Na8Se3S in Pm-3m | HSE (remark: doubtful: it includes the strain energy of another functional's geometry) | mixing energy relative to Na2S and Na2Se in the Fm-3m structure: 3.311 meV/atom